Simulation summary

We ran r²SCAN on the (01-12) surface plane of BeHfN2 (P3m1) and found that its γ_surf is 1.45 J m⁻².
We ran PBEsol on the (010) surface plane of InSn4Sr (Immm) (10.5 Å thick film) and found that its γ_surf is 0.70 J m⁻².
When the (11-20) surface plane of N3O13Ta7 (R3m) is calculated with r²SCAN, the γ_surf is 0.82 J m⁻².
When the (110) surface plane of ordered Hf0.5Ti0.5Si2 (F222) (8.4 Å thick film) is calculated with rVV10 (remark: doubtful: it includes the strain energy of another functional's geometry), the γ_surf is 2.21 J m⁻².